Simulation summary

1. Na2BaPbCl6 in R3: HSE06 calculated bandgap 5.19 eV
2. Ni2In3 in P-3m1: HSE06 calculated bandgap 0.00 eV
3. SrCrTeO6 in P312: r2SCAN calculated bandgap 0.95 eV
4. rocksalt PbTe: PBE0 calculated bandgap 1.80 eV; vs lab value: band gap = 0.3 eV (rock-salt)
5. Co2O3 in Pbcn: HSE06 calculated bandgap 3.60 eV; vs lab value: Co2O3 (phase not stated): band gap = 1.8 eV (approximate value)
6. W2O2(PO4)(P2O7) in P21/c: HSE06 calculated bandgap 1.01 eV
7. CsAgTiO3 in C2/c: HSE06 calculated bandgap 3.27 eV
8. RbBaAsS4 in P21/m: HSE06 calculated bandgap 2.92 eV
9. NbOF in P2/m: r2SCAN calculated bandgap 0.00 eV
10. Sc2CrIr5B2 in P4/mbm: r2SCAN calculated bandgap 0.00 eV
11. CdZnSb2 in Pca21: r2SCAN calculated bandgap 0.39 eV
12. TlSrCdBr5 in C2/c: r²SCAN+rVV10 calculated bandgap 4.01 eV
13. GePtO4 in Cmmm: HSE06 calculated bandgap 1.22 eV
14. SrMnAl11 in C2/m: r2SCAN calculated bandgap 0.00 eV
15. Y5SbS5 in C2/m: HSE06 calculated bandgap 0.00 eV
16. Ca2AlRuO6 in C2/m: HSE06 calculated bandgap 2.51 eV